According to r²SCAN, the PtIn2/AlGaN2(0001) interface has an interface energy of 1.67 J/m².
At the r²SCAN level, the CoGa3/diamond(110) interface shows an interface energy of 3.76 J/m².
According to r²SCAN, Sn on Ge(001) has an interface energy of 0.45 J/m².
According to r²SCAN, the Ni3Ge/4H-SiC(0001) interface has an interface energy of 1.13 J/m².